[r2SCAN] Mn1 Pd4 Sb1 in C2/m: Js = 0.54 T, spin polarization ratio at the Fermi level = -2 %
[r2SCAN+rVV10 with HSE06 band edges] F-43m NbFeSb(110) on P21/m TiS3(001): valence band discontinuity ΔEv (positive if higher in NbFeSb) = -0.136 eV, conduction band discontinuity ΔEc (positive if higher in NbFeSb) = 0.0334 eV